{"compound": "PdInF6", "space_group": "P-1", "method": "DFT (r2SCAN)", "vibrational entropy (50 K) [J/(mol K)]": 18.4, "vibrational entropy (100 K) [J/(mol K)]": 60.8, "vibrational entropy (200 K) [J/(mol K)]": 140.8, "vibrational entropy (298 K) [J/(mol K)]": 204.0, "vibrational entropy (600 K) [J/(mol K)]": 331.2, "vibrational entropy (1000 K) [J/(mol K)]": 429.6}
{"compound": "Ca2PtAu", "space_group": "Fm-3m", "method": "DFT (r2SCAN)", "lowest optical phonon at the zone centre (negative if imaginary) [cm⁻¹]": 52.28, "mean linear thermal expansion coefficient at 300 K [10⁻⁶/K]": 18.27, "mean Grüneisen parameter at 300 K": 1.983, "heat capacity at constant pressure at 300 K [J/(mol K)]": 100.88, "entropy at 298.15 K [J/(mol K)]": 181.88}